Simulation summary

- Mg8NiIr2 in C2/m: r2SCAN DOS(E_F) (with SOC) 0.46 per eV per atom, SOC-corrected cohesive energy 3.03 eV per atom
- YbMn2Ge2 in I4/mmm: r2SCAN Im ε_inter at ħω = 3 eV 13, Im ε_inter at ħω = 5 eV 8.8
- LiSn2SeS3 in R-3m: r2SCAN E_form -0.7 eV per atom
- AgGa2Al6 in C2/c: r2SCAN partial DOS of Ag 4d states at E_F per eV and Ag atom 0.067, partial DOS of Ga 4s states at E_F per eV and Ga atom 0.11, partial DOS of Ga 4p states at E_F per eV and Ga atom 0.25, partial DOS of Al 3p states at E_F per eV and Al atom 0.24
- Sc5ZrRh4 in P4/mmm: r2SCAN elastic constant C11 194 GPa, elastic constant C12 96.3 GPa, elastic constant C13 83.6 GPa, elastic constant C33 166 GPa, elastic constant C44 53.7 GPa, elastic constant C66 46.4 GPa
- Ba3Au4Al4 in Cmcm: r2SCAN Fermi-level density of states 0.43 per eV per atom
- scandium(II) oxide (ScO) in R-3m: r2SCAN daylight transmission at 10 nm thickness 54 %, bandwidth of hyperbolic dispersion 0.06 eV, interband ε_2 averaged over 800–2500 nm 13
- CoAlOsO6 in P-31c, 189Os Mössbauer spectrum: r2SCAN Os isomer shift relative to a ¹⁸⁹Ir source -1.49 mm/s